Computed values

## Mg2GdCu [I4/mmm]
DFT-PBEsol results
cell volume V (Z = 2): 160.6 Å³

## Ti2CuAl3 [R-3m]
DFT (LDA) results
cell volume V (hexagonal axes): 261.0 Å³
number of atoms in the cell: 18

## tungsten (W)
MS-B86bl results
cell volume V (2 atoms): 31.58 Å³
volume per atom: 15.79 Å³

## VSiTe [P4/nmm]
r2SCAN+rVV10 results
cell volume V: 115.4 Å³
number of atoms in the cell: 6